DFT results

OsGa3 (space group P42/mnm), Sn on Ga's site, site 8j at 0.35 0.35 0.27 by r2SCAN with HSE06 band edges (remark: further charges may be stable) → ZPL for capture of a valence-band hole (initial charge state -1) 0.85 eV, reorganisation energy λ for hole capture by a centre of charge -1 0.34 eV, average phonon energy for hole capture in charge state -1 17 meV, lower bound to the Huang-Rhys S factor for hole capture at a centre in charge state -1 20.6, classical hole capture barrier (q = -1) 0.19 eV, luminescence band maximum for radiative capture of a hole by the defect with charge -1 0.51 eV